r²SCAN+rVV10 run on (NH4)2H2P2O6 (Pccn) finished: nitrogen electric field gradient (Vzz) = 1.16 ×10²¹ V/m², EFG asymmetry parameter η at the N site = 0.61, magnitude of the N quadrupole coupling constant = 0.573 MHz, highest pure quadrupole resonance frequency of nitrogen = 0.518 MHz, phosphorus electric field gradient (Vzz) = 2.91 ×10²¹ V/m², EFG asymmetry parameter η at the P site = 0.07
DFT (r2SCAN) run on BaRh2P4 (I4/mmm) finished: phosphorus electric field gradient (Vzz) = 6.14 ×10²¹ V/m², EFG asymmetry parameter η at the P site = 0.75